{"formula": "bcc Mo", "xc": "DFT-PBEsol", "unit cell volume (2 atoms) [Å³]": 30.71, "volume per atom [Å³]": 15.36}